{"formula": "VTiN", "sg": "P4/nmm", "xc": "r²SCAN", "conventional cell volume (Z = 2) [Å³]": 65.88, "volume per atom [Å³]": 10.98}
{"formula": "TeCl4F2", "sg": "I4/m", "xc": "r2SCAN+D4", "volume of the unit cell (14 atoms) [Å³]": 343.7}
{"formula": "TlKRb2F6", "sg": "Fm-3m", "xc": "r2SCAN0", "conventional cell volume (40 atoms) [Å³]": 786.8, "volume per atom [Å³]": 19.67}
{"formula": "Bi12GeO20", "sg": "I23", "xc": "vdW-DF3-opt2", "unit cell volume [Å³]": 1053, "number of atoms in the cell": 66}
{"formula": "Ga2V2Rb2O7", "sg": "Imm2", "xc": "PBE+U", "volume of the unit cell (26 atoms) [Å³]": 560.8}
{"formula": "TiYSb", "sg": "P4/nmm", "xc": "r2SCAN+rVV10", "unit cell volume [Å³]": 139.1, "number of atoms in the cell": 6, "volume per atom [Å³]": 23.19}
{"formula": "KLaTi2O6", "sg": "P4/mmm", "xc": "MACE-MPA-0 (machine-learned potential)", "unit-cell volume [Å³]": 121.7, "number of formula units Z": 1}
{"formula": "AlIn4Fe6MnO18", "sg": "Pnnm", "xc": "r2SCAN+U+rVV10", "unit-cell volume [Å³]": 672.6, "number of formula units Z": 2}